Computed values

| formula | symmetry | system | method | result |
|---|---|---|---|---|
| intermetallic La2AgGa3Al4 | P-4m2 | - | r2SCAN meta-GGA | lanthanum 5d occupation number per atom 2.2; barycentre of the filled part of the La 5d band referenced to the Fermi energy -2.46 eV; lanthanum 4f occupation number per atom 0.2; barycentre of the filled part of the La 4f band referenced to the Fermi energy -1.65 eV; silver 4d occupation number per atom 9.7; barycentre of the filled part of the Ag 4d band referenced to the Fermi energy -5.78 eV |
| Y2MnF8 (yttrium manganese fluoride) | C2/m | - | r2SCAN+U | b-axis electron effective mass 1.1 m₀; conduction-band effective mass at 18° from the normal to the (001) plane 1.2 m₀; conduction-band effective mass at 18° from the a axis 1.4 m₀ |
| Yb(NH2)2 | I4_1/amd | - | r2SCAN meta-GGA | electronic density of states N(EF) with SO coupling 0.63 per eV per atom |
| TiSbSe3 | Pnma | - | HSE06 hybrid DFT | maximum absolute local magnetic moment on Ti (atomic-sphere integration) 0.81 μB |
| intermetallic ZrIn2 | Cmmm | - | r2SCAN meta-GGA | mean imaginary dielectric constant ε₂ due to interband transitions at wavelengths of 800 to 2500 nm 31 |
| MgSnF4 | P-1 | - | r2SCAN meta-GGA | Fröhlich polaron constant α of conduction electrons 6.96; hole Fröhlich parameter αh 8.45; average longitudinal optical (LO) phonon energy 40 meV |
| τ-boride Tm2Ni21B6 | - | - | r2SCAN meta-GGA | B0 222 GPa |
| GaAlVF6 (gallium aluminum vanadium fluoride) | P312 | at 300 K | r2SCAN+U | lattice thermal conductivity κL of an individual 100 nm crystallite along the a axis 1.7 W m⁻¹ K⁻¹; b-axis lattice thermal conductivity of a single 100 nm grain 1.7 W m⁻¹ K⁻¹; lattice contribution to the thermal conductivity along c within one grain of size 100 nm 0.57 W m⁻¹ K⁻¹ |